Computed values

| crystal | space group | theory | result |
|---|---|---|---|
| WIr3 | Pm-3m | LAK | unit cell volume (Z = 1) 59.03 Å³; volume per atom 14.76 Å³ |
| Mg2SnHgSe4 | C2/m | DFT-PBEsol | unit cell volume 361.5 Å³; number of formula units Z 2; volume per atom 22.60 Å³ |
| ZnW$_4$Ta$_5$ | P4/mmm | DFT-r2SCAN | unit cell volume (10 atoms) 166.5 Å³ |
| ZnLiNaS$_2$ | P3m1 | DFT-r2SCAN | unit cell volume 90.94 Å³; number of atoms in the cell 5 |
| Si$_2$C$_3$ | Imma | HSE06+D3(BJ) | unit cell volume (20 atoms) 209.1 Å³ |
| Hg$_2$SeS | P3m1 | Stillinger-Weber (force field) | unit cell volume 106.3 Å³; number of formula units Z 1 |
| molybdenum | Im$\bar{3}$m | WC | unit cell volume 31.03 Å³; number of atoms in the cell 2 |
| Sn2SiGe3N8 | Cm | AM05 | unit cell volume 308.4 Å³; number of atoms in the cell 28 |
| Na2NiBeGa4As3 | P63/mmc | DFT-r2SCAN | unit cell volume (22 atoms) 416.2 Å³ |
| M'-lutetium tantalate | - | PET-MAD-S 1.6+D3(BJ) (machine-learned potential) | unit cell volume 140.1 Å³; number of atoms in the cell 12 |
| Ti$_5$Cu$_3$Ru | I$\bar{4}$m2 | PET-OMat-S (machine-learned potential) | unit cell volume 304.9 Å³; number of formula units Z 2 |
| GeSnC | Ima2 | DFT-r2SCAN | unit cell volume 214.8 Å³; number of formula units Z 4 |
| Nb5Ta2 | R-3m | TM | unit cell volume (hexagonal axes) 375.0 Å³; number of formula units Z 3; volume per atom 17.86 Å³ |
| Ga$_3$Co$_{11}$La$_6$ | I$\bar{4}$2m | r2SCAN+rVV10 | unit cell volume (80 atoms) 1493 Å³ |
| MoNb$_3$C$_4$ | I4/mmm | DFT-HSE06 | unit cell volume 172.8 Å³; number of atoms in the cell 16 |
| Ca2TiBiO6 | R3 | DFT-PBEsol | unit cell volume (hexagonal axes) 392.4 Å³; number of atoms in the cell 30 |